Simulation summary

DFT-r2SCAN gives Hf4TiC5 [I4/m] a Hf-projected mean phonon frequency of 163 1/cm, a Ti-projected mean phonon frequency of 258 1/cm and a C-projected mean phonon frequency of 564 1/cm.